[r²SCAN] TiV5Mo2 [I4/mmm]: log moment slope with log volume = 4.44